{"formula": "a-Al23.8Mg21.1O51.2N3.9", "xc": "r2SCAN+rVV10", "remark": "a learned potential made the glass", "vibrational entropy at 300 K [k_B per atom]": 1.73, "zero-point energy (ZPE) [meV per atom]": 83.9}
{"formula": "ZnCo2Y3(110)", "sg": "#123", "case": "film 7.1 angstroms in thickness", "xc": "PBEsol+DMFT", "Sommerfeld parameter γ [mJ/(mol K²)]": 11.694}
{"formula": "SnCrSe3", "sg": "#148", "xc": "r2SCAN meta-GGA", "energy above the hull (EAH) [meV per atom]": 87, "cohesive energy per atom [eV per atom]": 3.41, "density of states at the Fermi energy [per eV per atom]": 0.39, "γ_band [mJ/(mol K²)]": 4.60, "theoretical density [g cm⁻³]": 5.70, "formation energy with SOC [eV per atom]": -0.545}
{"formula": "Mg2RuGa3", "sg": "R-3m", "xc": "PBEsol+DMFT", "Sommerfeld parameter γ [mJ/(mol K²)]": 4.794}
{"formula": "AuPt3Sr2As4", "sg": "#115", "xc": "r2SCAN meta-GGA", "energy above the hull (EAH) [meV per atom]": 107, "cohesive energy per atom [eV per atom]": 4.35, "density of states at the Fermi energy [per eV per atom]": 0.30, "γ_band [mJ/(mol K²)]": 7.1, "theoretical density [g cm⁻³]": 10.22, "formation energy with SOC [eV per atom]": -0.778}
{"formula": "AuRhBaP", "sg": "#129", "xc": "r2SCAN meta-GGA", "energy above the hull (EAH) [meV per atom]": 70, "cohesive energy per atom [eV per atom]": 4.50, "density of states at the Fermi energy [per eV per atom]": 0.49, "γ_band [mJ/(mol K²)]": 4.64, "theoretical density [g cm⁻³]": 8.60, "formation energy with SOC [eV per atom]": -0.921}
{"formula": "Mn2BaO3", "sg": "#71", "xc": "r2SCAN+U", "vibrational entropy S_vib at T = 50 K [J/(mol K)]": 12.6, "vibrational entropy S_vib at T = 100 K [J/(mol K)]": 44.4, "vibrational entropy S_vib at T = 200 K [J/(mol K)]": 107.4, "vibrational entropy S_vib at T = 298 K [J/(mol K)]": 156.0, "vibrational entropy S_vib at T = 600 K [J/(mol K)]": 252.6, "vibrational entropy S_vib at T = 1000 K [J/(mol K)]": 327.6}
{"formula": "RhBaSb2", "sg": "#63", "xc": "r2SCAN+rVV10", "energy above the hull (EAH) [meV per atom]": 0.0, "cohesive energy per atom [eV per atom]": 4.30, "density of states at the Fermi energy [per eV per atom]": 0.43, "γ_band [mJ/(mol K²)]": 4.08, "theoretical density [g cm⁻³]": 7.44, "formation energy with SOC [eV per atom]": -0.892}
{"formula": "Ni2MoMnTi4", "sg": "#123", "xc": "PBEsol+DMFT", "Sommerfeld parameter γ [mJ/(mol K²)]": 20.080}
{"formula": "RhAl", "sg": "#141", "xc": "PBEsol+DMFT", "Sommerfeld parameter γ [mJ/(mol K²)]": 5.192}
{"formula": "Ni3Pt3Co(11-20)", "sg": "#160", "case": "film 4.0 angstroms in thickness", "xc": "PBEsol+DMFT", "Sommerfeld parameter γ [mJ/(mol K²)]": 158.62}
{"formula": "Al3Fe2Ti3", "sg": "#189", "xc": "r2SCAN meta-GGA", "energy above the hull (EAH) [meV per atom]": 94, "cohesive energy per atom [eV per atom]": 4.56, "density of states at the Fermi energy [per eV per atom]": 0.61, "γ_band [mJ/(mol K²)]": 11.52, "theoretical density [g cm⁻³]": 4.65}